| Crystal | Space group | Case | Functional | Result |
|---|---|---|---|---|
| P<sub>2</sub>S<sub>7</sub> (110) | #14 | outermost layer S (out of PS), subsurface S, S, P (out of PS) and S | r²SCAN+rVV10 | shift of the outer S atoms toward the vacuum, relative to the slab midplane 0.01 Å |
| Nb<sub>8</sub>Hf (11-3) | #12 | outermost layer Nb8Hf, subsurface Nb8Hf | r2SCAN meta-GGA | shift of the outer Nb atoms toward the vacuum, relative to the slab midplane -0.12 Å; shift of the outer Hf atoms toward the vacuum, relative to the slab midplane 0.02 Å |
| L21 GaMnRu<sub>2</sub> (111) | - | outermost layer half a plane of Ga, subsurface Ru | r2SCAN meta-GGA | shift of the outer Ga atoms toward the vacuum, relative to the slab midplane -0.09 Å |
| IrYSi (101) | #62 | outermost layer Y<sub>2</sub>Si, subsurface Ir | r2SCAN meta-GGA | shift of the outer Si atoms toward the vacuum, relative to the slab midplane -0.13 Å; shift of the outer Y atoms toward the vacuum, relative to the slab midplane 0.01 Å |